Calculated properties

Ca4Cu5Sn3 (space group Cm) | r²SCAN | atomic volume 21.3 Å³ per atom
InGa4S7 (space group Pmn21) | r²SCAN+rVV10 | atomic volume 23.4 Å³ per atom
NiPt3Zn (space group C2/m) | r²SCAN | atomic volume 14.1 Å³ per atom
BaSrCaWO6 (space group Cm) | r²SCAN | atomic volume 14.4 Å³ per atom
TiW (space group Cmmm) | r²SCAN | atomic volume 16.0 Å³ per atom
Bi6RhO12 (space group R-3) | r²SCAN | atomic volume 14.9 Å³ per atom
Y8V7MoO32 (space group I-4) | B3LYP | atomic volume 12.2 Å³ per atom
Cu2ZnSi2 (space group C2/m), biaxial ε∥ = +2%, (001) plane | r²SCAN | atomic volume 14.9 Å³ per atom
Hg5Se2Te3 (space group R3m) | r²SCAN | atomic volume 33.1 Å³ per atom
BaGaAlTe4 (space group P4/nbm) | PET-OMat-S+D3(BJ) (machine-learned potential) | atomic volume 33.9 Å³ per atom
Sr2MgZnP2F2 (space group P-4m2), 1/1 superlattice | PBEsol | atomic volume 18.5 Å³ per atom
La4IrHg (space group F-43m) | r²SCAN | atomic volume 30.1 Å³ per atom